Crystal; Space group; Functional; Result
Bi₂SrTe₂S₂; No. 166; r²SCAN+rVV10; "unit cell volume (hexagonal axes) 647.4 Å³; number of atoms in the cell 21"
bismuthinite (Bi₂S₃); No. 62; LDA; "unit cell volume (Z = 4) 479.2 Å³; volume per atom 23.96 Å³"